Simulation summary

With r2SCAN+U, we obtain for NaCr2Cl6 in C2/m an energy above hull of 25 meV/atom and a density of 2.70 g/cm³.